Computed values

Within r2SCAN+rVV10, La6MgGe2Se14 (P3, no. 143) is found to have a hull distance of 0.0 meV per atom, an E_coh per atom of 4.97 eV/atom and a density ρ of 5.74 g/cc.
Within r2SCAN+rVV10, CuHgSCl (Pmma, no. 51) is found to have a hull distance of 16 meV per atom, an E_coh per atom of 2.81 eV/atom, a density ρ of 6.23 g/cc and a ΔHf (incl. SOC) of -0.500 eV/atom. As measured, CuHgSCl (orthorhombic) has a density of 6.16 g/cm³ (295 K, from X-ray cell).
Within r2SCAN meta-GGA, ordered CuTe0.5S0.5 (R3m, no. 160) is found to have an average Bader volume of Cu of 14.3 Å^3, an average Bader volume of Te of 30.8 Å^3 and an average Bader volume of S of 23.3 Å^3.
Ca6FeN5 (P63/mcm) was studied in r2SCAN meta-GGA, where its density-of-states mass of conduction electrons equals 6.1 m₀, its CB effective density of states at room temperature equals 3.8e+20 per cm³, its energy difference from the first conduction band to the next with the same spin equals 0.00 eV, its mh equals 5.5 m₀, its valence band DOS mass equals 6.4 m₀ and its hole effective density of states (Nv) at room temperature equals 4.1e+20 per cm³.